DFT results

(10-1) monoclinic Sr2Cu2ZrS5 surface [C2/m, #12], top layer Cu, then S, from the bulk band edges by HSE06 => valence band maximum below the vacuum level 5.2 eV
(100) tetragonal NaAgIn2Te4 surface [I-42m, #121], 12.8 Å thin film by r2SCAN+rVV10 => valence band maximum below the vacuum level 5.0 eV
(011) β-BaP2O6 surface, top layer BaO, then PO2, from the bulk band edges by HSE06 => valence band maximum below the vacuum level 7.1 eV
(10-11) trigonal Mg2WBe3C4 surface [P-3m1, #164] by r²SCAN => valence band maximum below the vacuum level 3.6 eV
(201) monoclinic SrBi2O4 surface [C2/m, #12], top layer Bi, then O, from the bulk band edges by r2SCAN+rVV10 => valence band maximum below the vacuum level 4.7 eV
(10-2) monoclinic Co2V2O5(SeO3)2 surface [P21/m, #11], top layer 2 O (out of V2O2), then O, 2 V (out of V2O2), 4 O, Co2O, Se, O, O2Se, O2Se, O, Se, Co2O, 4 O and V2O2, from the bulk band edges by r2SCAN+U => valence band maximum below the vacuum level 7.9 eV
(110) half-Heusler LiMgSb surface [F-43m, #216] by r²SCAN => valence band maximum below the vacuum level 4.6 eV
(103) tetragonal AgCuAl2S4 surface [I-42m, #121], top layer a half-occupied layer of Ag, then S, from the bulk band edges by r²SCAN => valence band maximum below the vacuum level 5.4 eV
orthorhombic ordered ZrS0.5Se1.5 [Pmn21, #31], 2D slab, 1 monolayer by HSEsol => valence band maximum below the vacuum level 6.3 eV
(010) triclinic VOF2 surface [P1, #1], top layer 2 O, then VF, from the bulk band edges by HSE06 => valence band maximum below the vacuum level 8.6 eV
(100) tetragonal InVO4 surface [I-4, #82] by r2SCAN+rVV10 => valence band maximum below the vacuum level 8.2 eV
(110) orthorhombic ordered Hg0.5Cd0.5S surface [Pna21, #33], top layer HgS, then CdS, from the bulk band edges by HSE06 => valence band maximum below the vacuum level 6.3 eV
(01-18) rhombohedral ordered Mg0.5Hg0.5Te surface [R3m, #160], top layer HgTe (out of MgHgTe2), then MgHgTe2, from the bulk band edges by r2SCAN+rVV10 => valence band maximum below the vacuum level 5.6 eV
monoclinic Cu2VO3(AsO4) [Cm, #8], (010) surface plane by r2SCAN+U+rVV10 => valence band maximum below the vacuum level 7.9 eV
(11-20) hexagonal BaO surface [P63/mmc, #194], top layer BaO, then BaO, from the bulk band edges by r2SCAN+rVV10 => valence band maximum below the vacuum level 2.9 eV [observed: BaO (Fm-3m): surface ionisation energy 5 eV (photoemission threshold)]
(111) orthorhombic La2MgO4 surface [Cmce, #64], top layer O, then La, La, O and O, from the bulk band edges by HSE06 => valence band maximum below the vacuum level 5.0 eV